At the r²SCAN + SOC level, holes in the valence band of ordered Ba<sub>0.5</sub>Sr<sub>1.5</sub>Si (#26) (remark: The undoped crystal's own electrons and holes change the coefficient by 10 μV/K or more up to 10¹⁹ per cm³ at 600 K and up to 10²⁰ at 900 K, and the second set's often at heavier doping and lower temperature too. Those values, of which some even have their sign reversed, hang on the gap, and on giving electrons and holes the same relaxation time. r2SCAN usually makes a gap too narrow. HSE06 gives these bands a gap of 0.56 eV) shows a Seebeck coefficient S at T = 300 K and doping concentration 1e+18 cm⁻³ of 418 μV/K, a Seebeck coefficient S at T = 300 K and doping concentration 1e+19 cm⁻³ of 227 μV/K and a Seebeck coefficient S at T = 300 K and doping concentration 1e+20 cm⁻³ of 76 μV/K.
At the r²SCAN + SOC level, ScPdLaSe<sub>3</sub> (#11) (remark: The undoped crystal's own electrons and holes change the coefficient by 10 μV/K or more up to 10²⁰ per cm³ at 300 K, up to 10²⁰ at 600 K and up to 10²⁰ at 900 K, and the second set's often at heavier doping and lower temperature too. Those values, of which some even have their sign reversed, hang on the overlap, and on giving electrons and holes the same relaxation time. r2SCAN can close a real gap. HSE06 gives these bands a gap of 0.21 eV) shows a σ/τ (undoped, best-conducting axis, 300 K) of 4.9 ×10¹⁸ per Ω m s, a σ/τ (undoped, best-conducting axis, 600 K) of 8.5 ×10¹⁸ per Ω m s, a σ/τ (undoped, best-conducting axis, 900 K) of 12 ×10¹⁸ per Ω m s, a second-largest principal value of intrinsic σ/τ at 300 K of 3.7 ×10¹⁸ per Ω m s, a second-largest principal value of intrinsic σ/τ at 600 K of 6.7 ×10¹⁸ per Ω m s and a second-largest principal value of intrinsic σ/τ at 900 K of 10 ×10¹⁸ per Ω m s.
According to r²SCAN+rVV10, C<sub>34</sub>H<sub>26</sub>Co<sub>2</sub>N<sub>8</sub>O<sub>10</sub> (#2) has an E_above_hull of 210 meV atom⁻¹, a cohesive energy of the solid of 5.26 eV per atom and a mass per unit volume of 1.65 g/cm3.
At the r²SCAN+rVV10 level, Si–C glass (11 at.% Si and 89 at.% C, 3.146 g/cm3) (remark: a learned potential made the glass) shows a c<sub>v</sub> (harmonic, 100 K) of 0.0881 J g⁻¹ K⁻¹, a c<sub>v</sub> (harmonic, 150 K) of 0.214 J g⁻¹ K⁻¹, a c<sub>v</sub> (harmonic, 200 K) of 0.366 J g⁻¹ K⁻¹, a c<sub>v</sub> (harmonic, 250 K) of 0.527 J g⁻¹ K⁻¹, a c<sub>v</sub> (harmonic, 300 K) of 0.683 J g⁻¹ K⁻¹ and a c<sub>v</sub> (harmonic, 400 K) of 0.952 J g⁻¹ K⁻¹.
According to r²SCAN+SOC, AgK<sub>2</sub>Rb<sub>3</sub>Sb<sub>2</sub> (#166) has a harmonic average of the effective mass of holes over crystal directions of 0.956 m_e.
According to r²SCAN+rVV10, TiSi<sub>2</sub> (111) (Fddd)/cubic MnSe (100) has a minimum atom–atom distance between film and substrate of 2.60 angstrom and an interfacial dipole of 0.27 eV.
According to r²SCAN+rVV10, In<sub>2</sub>HgS<sub>4</sub> (#160) has a modulus of rigidity of 19 GPa and a modulus of elasticity of 52 GPa.
At the r²SCAN+rVV10 level, EuMg5Sb4 (P-3m1) shows a modulus of the Eu atomic spin moment with SO coupling of 6.86 μB and a net μ<sub>spin</sub> (SOC) of 6.97 μB per formula unit.
At the r²SCAN + SOC level, holes in the valence band of Ga<sub>8</sub>As<sub>7</sub>N (#216) (remark: The undoped crystal's own electrons and holes change the coefficient by 10 μV/K or more up to 10²⁰ per cm³ at 300 K, up to 10²⁰ at 600 K and up to 10²⁰ at 900 K, and the second set's often at heavier doping and lower temperature too. Those values, of which some even have their sign reversed, hang on the overlap, and on giving electrons and holes the same relaxation time. r2SCAN can close a real gap. HSE06 gives these bands no gap) shows a Seebeck coefficient S at T = 300 K and doping concentration 1e+18 cm⁻³ of -37 μV/K, a Seebeck coefficient S at T = 300 K and doping concentration 1e+19 cm⁻³ of -29 μV/K, a Seebeck coefficient S at T = 300 K and doping concentration 1e+20 cm⁻³ of 51 μV/K and a Seebeck coefficient S at T = 300 K and doping concentration 1e+21 cm⁻³ of 47 μV/K.
At the r²SCAN+rVV10 level, ZrSeS (#31) shows a hole eff. mass (a direction) of 0.24 m_e, a hole effective mass along [010] of 0.65 m_e and an effective mass of holes in the c direction of 0.78 m_e.
According to DFT-PBEsol, a substitutional Ni impurity at the Ru site in Co<sub>3</sub>Ru<sub>3</sub>MoW (#187) (1-in-9 replacement) has a N(E) within ~0.4 eV of E<sub>F</sub> of 0.884 states/eV per atom.
According to DFT-r2SCAN, Al<sub>6</sub>MgSc<sub>5</sub> (#71) has a nearest-neighbour Sc–Al distance of 2.87 angstrom and a nearest-neighbour Mg–Al distance of 2.93 angstrom.
At the DFT-r2SCAN level, CoV<sub>5</sub> (#65) shows a reflection dip wavelength λ<sub>dip</sub> of 460 nm and a reflectivity at the dip of 53 %.
At the rev-vdW-DF2 level, TiMo (Fd-3m) (remark: doubtful) shows a ⟨v<sub>F</sub>⟩ of 3.871 10⁵ m/s.
According to r²SCAN+rVV10, N<sub>4</sub>I (#33) has a DOS at the Fermi level (SOC included) of 0.05 per eV per atom.
At the DFT-r2SCAN level, Pd3Pt4In2 (C2/m) shows a real part of the dielectric constant at a wavelength of 633 nm of -12 and an absorptive part ε<sub>2</sub> of the complex permittivity for 633 nm light of 24.